Simulation summary

Formula & Case & Theory & Remark & Formation energy ΔE$_f$ with the Fermi level at the center of the bandgap [eV] \\
\hline
stannite CZGS & point defect V$_{Zn}$, in the growth environment that most promotes this defect & r²SCAN with HSE06 band edges & further charges may be stable & 0.82 \\